Simulation summary

When MoRh6Sn (P4/mmm) is calculated with N12, the unit-cell volume (8 atoms) is 115.7 Å³.
When Ca2YSe3 (C2/m) is calculated with MACE-MPA-0 (machine-learned potential), the unit-cell volume is 304.7 Å³ and the number of atoms in the cell is 12.
We ran MACE-MPA-0 (machine-learned potential) on Ga3GdB3 (#160) and found that its unit-cell volume (hexagonal axes) is 362.7 Å³ and its number of formula units Z is 3.
We ran PBEsol on Nb4C3Hf (#194) and found that its unit-cell volume (Z = 2) is 213.9 Å³.
We ran PBE+D3(BJ) on ordered W0.5Mo0.5Se2 (#59) and found that its unit-cell volume (12 atoms) is 237.6 Å³.
When Ga3AsSb2 (I-4m2) is calculated with LDA, the unit-cell volume (12 atoms) is 309.8 Å³ and the volume per atom is 25.81 Å³.
We ran r2SCAN+rVV10 on ilmenite-type SnZnO3 (#148) and found that its unit-cell volume (hexagonal axes, Z = 6) is 338.7 Å³ and its volume per atom is 11.29 Å³.
When GaInO3 (#8) is calculated with MACE-MPA-0+D3(BJ) (machine-learned potential), the unit-cell volume (20 atoms) is 243.5 Å³ and the volume per atom is 12.18 Å³.
When TiWTa4C6 (#156) is calculated with PBEsol, the unit-cell volume (Z = 1) is 128.1 Å³.
We ran r2SCAN on berthierite (FeSb2S4) (Pnma) and found that its unit-cell volume is 570.1 Å³ and its number of formula units Z is 4.
We ran r2SCAN on GaFeGe2 (#139) and found that its unit-cell volume is 266.7 Å³ and its number of formula units Z is 4.
When PtSeS (#156) is calculated with r2SCAN, the unit-cell volume is 64.74 Å³ and the number of formula units Z is 1.